Within r²SCAN, hexagonal copper gold antimonide CuAuSb3 (space group #188) is found to have a compression modulus of 74 GPa.

Within r²SCAN+rVV10, Rb2BaO2 (space group P21/c) is found to have a compression modulus of 25 GPa.

Within r²SCAN, rhombohedral strontium silver antimonide SrAg4Sb2 (space group #166) is found to have a compression modulus of 57 GPa.

Within MACE-MPA-0 (machine-learned potential), orthorhombic Ru-Co-Rh compound Ru3Co3Rh2 (space group #25) is found to have a compression modulus of 251 GPa.

monoclinic BiAlPAs (space group #9) was studied in MACE-MPA-0 (machine-learned potential), where its compression modulus equals 34 GPa.

Within r²SCAN, hexagonal Mg4Ru2GeSi (space group #187) is found to have a compression modulus of 98 GPa.

Within r²SCAN, tetragonal neodymium iridium silicide NdIrSi3 (space group #107) is found to have a compression modulus of 135 GPa.

Within r²SCAN, tetragonal Tm-Ti-Ga compound TmTi2Ga4 (space group #139) is found to have a compression modulus of 105 GPa.

Ba3Ta2TiO9 (space group P-3m1) was studied in SevenNet-l3i5 (machine-learned potential), where its compression modulus equals 151 GPa.

Within r²SCAN, tetragonal Ni-Zn-Ga compound Ni5Zn2Ga (space group #139) is found to have a compression modulus of 186 GPa.

Within r²SCAN, Mg7Ag2Ga (space group P3m1) is found to have a compression modulus of 48 GPa.

Within PET-OMat-S (machine-learned potential), NaSnH (space group P21/m) is found to have a compression modulus of 18 GPa.

hexagonal rubidium magnesium chloride RbMgCl3 (space group #194) was studied in r²SCAN+rVV10, where its compression modulus equals 29 GPa.

Within r²SCAN, SrOsO3 (space group Pnma) is found to have a compression modulus of 200 GPa.

monoclinic barium molybdenum fluoride BaMoF7 (space group #14) was studied in r²SCAN+U, where its compression modulus equals 24 GPa.

monoclinic Mg2Cd8S6Te3Se (space group #6) was studied in PET-OMAD-S (machine-learned potential), where its compression modulus equals 50 GPa.

orthorhombic Ag3TaSe2Te2 (space group #35) was studied in PET-MAD-S 1.6 (machine-learned potential), where its compression modulus equals 19 GPa.

orthorhombic samarium thorium arsenide Sm3ThAs4 (space group #65) was studied in r²SCAN+rVV10, where its compression modulus equals 88 GPa.

monoclinic Ni8BP2 (space group #12) was studied in r²SCAN, where its compression modulus equals 223 GPa.

Within r²SCAN, CoPt5 (space group C2/m) is found to have a compression modulus of 250 GPa.

Pd2TaIn (space group P4/mmm) was studied in r²SCAN, where its compression modulus equals 167 GPa.

Within r²SCAN+rVV10, orthorhombic rubidium cadmium bromide RbCdBr3 (space group #62) is found to have a compression modulus of 22 GPa.

tetragonal Sc-Mg-Co compound Sc2Mg2Co (space group #139) was studied in r²SCAN, where its compression modulus equals 59 GPa.

rhombohedral Pb2SeS (space group #166) ((2,2) superlattice) was studied in SevenNet-0 (machine-learned potential), where its compression modulus equals 45 GPa.

Within r²SCAN, Na4HgNiO3 (space group P4/mmm) is found to have a compression modulus of 46 GPa.

monoclinic SnGe2As3 (space group #8) was studied in rVV10, where its compression modulus equals 35 GPa.

Within r²SCAN, B4C (space group Cmc21) is found to have a compression modulus of 245 GPa. When B4C (R-3m) is measured, the bulk modulus is 255 GPa.

Within r²SCAN, Pd8In2Bi (space group P4/mmm) is found to have a compression modulus of 144 GPa.

Within r²SCAN+rVV10, trigonal Ce(HPO3)2 (space group #164) is found to have a compression modulus of 36 GPa.

Within r²SCAN+rVV10, C7H7CoNO6 (space group C2/c) is found to have a compression modulus of 37 GPa.

LiGaI4 (space group P21/c) was studied in r²SCAN+rVV10, where its compression modulus equals 12 GPa.

orthorhombic Nb-V-Pt compound NbVPt8 (space group #65) was studied in PET-OMat-S (machine-learned potential), where its compression modulus equals 229 GPa.